Computed values

crystal, symmetry, theory, result, experiment
Fe2GeS4, Pnma, HSE06, calculated direct band gap 2.09 eV, band gap 1.36 eV (direct)
Fr2KGdBr6, No. 225, r2SCAN with spin–orbit coupling, m_orb(Gd) for M ∥ a 0.016 μB, -
TbRu2B2, No. 139, PBEsol+SOC, "near-Fermi-level density of states (DOS, window half-width ≈ 0.2 eV) 1.681 states/eV per atom; largest atomic spin magnetic moment 5.761 μB; highest atom-resolved orbital moment m_L in absolute value 1.478 μB", -
TiGa2Al, No. 139, r2SCAN, d_NN(Ga–Ga) 2.68 Å; shortest Ti–Al distance 2.68 Å, -